DFT results

[r2SCAN] C2 Ga1 Ge1 Mn4 [P-6m2]: permittivity at 633 nm (ε1) = 8.3, permittivity at 633 nm (ε2) = 24